compound  space group  method  result
Li2PbBeO4  I-4  r2SCAN meta-GGA  shortest Be–O distance 1.66 Å; shortest Li–O distance 1.94 Å; shortest Pb–O distance 2.07 Å
Ca3Ni2Zn2P4  P-3m1  r2SCAN meta-GGA  bulk modulus 84 GPa